First-principles data

crystal; symmetry; case; observed; functional; remark; result
guanine (C5H5N5O); -; -; -; r2SCAN+rVV10; -; "electron density of states mass 3.0 m_e; effective density of conduction states at 300 K 1.3e+20 per cm³; distance to the next conduction band 0.00 eV; hole mass 3.9 m_e; hole density of states mass 5.2 m_e; effective density of valence states at 300 K 3e+20 per cm³"
Ti3VTe6; R-3; -; -; r2SCAN; -; "density of states within about 0.4 eV of the Fermi level 0.592 states/eV per atom; spin polarisation near the Fermi level 60.86 %; largest spin moment on one atom 2.503 μB"
Mg5Pd2Sn2; Cmce; -; -; r2SCAN; -; formation energy -0.34 eV per atom
BiFe2ScO6; R3; -; -; r2SCAN+U and HSE06; -; static dielectric constant 30.9
BaPdZn; P213; -; -; r2SCAN; -; "interband ε2 (0.5 eV) 80; interband ε2 (0.75 eV) 31; interband ε2 (1 eV) 14; interband ε2 (1.25 eV) 19; interband ε2 (1.5 eV) 18; interband ε2 (2 eV) 13"
SrCa3Hf4O12; Pm; -; -; r2SCAN; -; "energy above hull 8 meV/atom; cohesive energy 7.02 eV/atom; density 7.14 g/cm³; formation energy with spin-orbit coupling -3.643 eV/atom"
GaIrS3; P21/m; at 600 K; -; r2SCAN+rVV10; -; "median speed (heat carriers along the best direction) 2.4 km/s; median lifetime (heat carriers along the best direction) 14 ps"
Y6Mg23Sb; Fm-3m; -; -; r2SCAN; -; "mean Bader basin volume (Y) 21.7 Å³; mean Bader basin volume (Mg) 24.6 Å³; mean Bader basin volume (Sb) 43.2 Å³"
AcInO3; Imma; -; -; r2SCAN; -; "density 8.82 g/cm³; energy above competing phases 15 meV/atom; cohesive energy 5.66 eV/atom"
SnSi4C3Ge2; Imm2; sheet, 2 layers; -; r2SCAN+rVV10; doubtful: two programs disagree under rev-vdW-DF2; cleavage energy 0.36 J/m²
LiCrPO4; P21/m; -; -; r2SCAN+U; -; distance to the next valence band of its spin 0.00 eV
CdMg2S2Se; Imm2; -; -; PET-OMat-S (machine-learned potential); -; "shear modulus (Hill average) 17.62 GPa; Young's modulus (Hill average) 47.32 GPa; Poisson's ratio (Hill average) 0.343; longitudinal speed of sound in a polycrystal 4.699 km/s; transverse speed of sound in a polycrystal 2.299 km/s; elastic Debye temperature 262.1 K"
VRu3Si2; Cmcm; double counting: fixed, bands: r2scan, kelvin: 600; -; r2SCAN+DMFT at 600 K with a fixed double counting, paramagnetic; -; "paramagnet's gap by DMFT 0.0 eV; paramagnet's largest lasting local moment along one axis by DMFT 0.74 μB; largest instantaneous local moment along one axis by DMFT 1.90 μB"
Ta5Ti3C8; R3m; substitutional niobium on the tantalum site (Nb_Ta) (site 3 of 5), 20% Nb; -; BLYP; -; density of states within about 0.4 eV of the Fermi level 0.307 states/eV per atom
SrCuAl3; I4mm; -; -; r2SCAN; -; "colour CIELAB (L*) 80; colour CIELAB (a*) -1; colour CIELAB (b*) 5; colour CIELAB (C*) 5"
SnGeS2; Pmc21; -; -; HSE06 with spin–orbit coupling; -; "undoped conductivity over relaxation time (a, 600 K) 2.1e-05 ×10¹⁸ per Ω m s; undoped conductivity over relaxation time (a, 900 K) 0.0025 ×10¹⁸ per Ω m s; undoped conductivity over relaxation time (b, 600 K) 2.2e-05 ×10¹⁸ per Ω m s; undoped conductivity over relaxation time (b, 900 K) 0.0026 ×10¹⁸ per Ω m s; undoped conductivity over relaxation time (c, 900 K) 0.0026 ×10¹⁸ per Ω m s"
Mg6Pt5Ga; Immm; -; -; r2SCAN; -; formation energy -0.78 eV per atom
hexagonal La2O3; P-3m1; -; formation enthalpy -1797 kJ/mol, or -3.7249 eV/atom; PBEsol; -; formation energy -3.47 eV per atom
PrCu4Al8; I4/mmm; -; -; r2SCAN; -; "elastic constant (C11) 206 GPa; elastic constant (C12) 67.0 GPa; elastic constant (C13) 61.5 GPa; elastic constant (C33) 202 GPa; elastic constant (C44) 69.7 GPa; elastic constant (C66) 79.0 GPa"
Mg3InGa2; P4/mmm; -; -; r2SCAN; -; "elastic constant (C11) 81.2 GPa; elastic constant (C12) 29.4 GPa; elastic constant (C13) 39.3 GPa; elastic constant (C33) 83.1 GPa; elastic constant (C44) 17.8 GPa; elastic constant (C66) 28.0 GPa"
Ni3PtSi2; P4mm; -; -; r2SCAN; metallic, and in good metals electrons carry most of the heat; "electronic thermal conductivity by Wiedemann Franz at 300 K 46 W/(m K); bulk over shear modulus 3.14; longitudinal sound speed 5.60 km/s; transverse sound speed 2.65 km/s; mean sound speed 2.98 km/s; Debye temperature 388 K; minimum lattice thermal conductivity 1.2 W/(m K)"
amorphous Ge40S29Se19Te12; -; -; -; r2SCAN; a learned potential made the glass; static dielectric constant 13.366
TaNi3Pt4; I4/mmm; -; -; r2SCAN; the magnetic order is undecided; magnetic moment 0.00 μB per atom
CsHgSb; I4/mmm; -; -; r2SCAN; -; volume 58.8 Å³ per atom